Simulation summary

Q: What does DFT (PBEsol) give for PdNi2In (P4/mmm)?
A: The N(E) within ~0.2 eV of E_F is 1.000 states/eV per atom, the mean carrier speed at the Fermi energy is 2.521 10⁵ m/s, the spin polarization near the Fermi level is -44.67 %, the G_Hill is 65.27 GPa, the VRH-averaged elastic modulus E is 174.1 GPa and the C11 is 232.5 GPa.

Q: What does DFT (PBEsol) give for LaTaGe (P4/nmm) (lattice parameters set to LaZrGe values)?
A: The N(E) within ~0.2 eV of E_F is 0.870 states/eV per atom, the Drude plasma energy ħω_p averaged over directions is 2.479 eV, the intraband plasma energy for polarisation parallel to the basal plane is 2.736 eV, the Drude plasma frequency for light polarized along c is 1.865 eV, the direction-averaged ρλ is 26.59 10⁻¹⁶ Ω m² and the in-plane ρλ product is 22.64 10⁻¹⁶ Ω m².

Q: What does DFT (PBEsol) give for FeNiP (P6̄2m)?
A: The N(E) within ~0.2 eV of E_F is 0.619 states/eV per atom, the spin polarization near the Fermi level is -70.91 %, the maximum atom-resolved spin moment is 1.290 μB, the E_MAE (easy axis > 0) is -0.066 meV atom⁻¹, the magnetocrystalline anisotropy energy density (positive for an easy axis) is -0.997 MJ/m³ and the orbital moment m_orb of the most strongly magnetic element is 0.031 μB.

Q: What does DFT-LDA give for NbZnIn₂ (P4/mmm)?
A: The N(E) within ~0.2 eV of E_F is 0.705 states/eV per atom and the mean carrier speed at the Fermi energy is 4.089 10⁵ m/s.

Q: What does DFT-LDA give for a (0001) film of Cr2Mn (about 12 Å thick ({111} on the underlying cubic axes), with W for the outermost Cr)?
A: The N(E) within ~0.2 eV of E_F is 1.374 states/eV per atom, the spin polarization near the Fermi level is 10.93 % and the maximum atom-resolved spin moment is 0.503 μB.

Task: estimate the DFT (r2SCAN) result for Ti₄NiGaN₂ (P6̄m2) (under uniaxial strain of -0.5% in the [11̄00] direction).
Answer: N(E) within ~0.2 eV of E_F 0.676 states/eV per atom, strain energy per atom 0.213 meV atom⁻¹ and applied uniaxial stress (σ > 0 for tension) -1.190 GPa

Task: estimate the optB86b-vdW result for InPd₆Te (P4/mmm) (under uniaxial strain of +2% in the [110] direction).
Answer: N(E) within ~0.2 eV of E_F 0.520 states/eV per atom

Q: What does DFT (PBEsol) give for SrAgZn (P4/nmm) (lattice parameters set to SrPtZn values)?
A: The N(E) within ~0.2 eV of E_F is 0.562 states/eV per atom, the Drude plasma energy ħω_p averaged over directions is 4.950 eV, the intraband plasma energy for polarisation parallel to the basal plane is 5.601 eV, the Drude plasma frequency for light polarized along c is 3.281 eV, the direction-averaged ρλ is 13.96 10⁻¹⁶ Ω m² and the in-plane ρλ product is 11.28 10⁻¹⁶ Ω m².